compound	space group	case	functional	HSE06+G0W0 band gap with spin-orbit coupling [eV]	CBM spin splitting (G0W0+SOC, HSE06 starting point) [eV]	HSE06+G0W0+SOC energy of the lowest empty d level relative to the conduction band minimum [eV]
monoclinic Co3O2F4	P2_1/c, #14	start: HSE06	spin-polarised G0W0@HSE06 (with PBEsol+U's spin-orbit coupling added)	2.63	0.00	0.00
orthorhombic InMoO3 (indium molybdenum oxide)	Pnma, #62	start: HSE06	spin-polarised G0W0@HSE06 (with r2SCAN+U's spin-orbit coupling added)	1.06	0.00	2.12
triclinic Fe3Ta2Mo2O12 (iron tantalum molybdenum oxide)	P1, #1	start: HSE06	spin-polarised G0W0@HSE06 (with PBEsol+U's spin-orbit coupling added)	1.64	0.81	0.00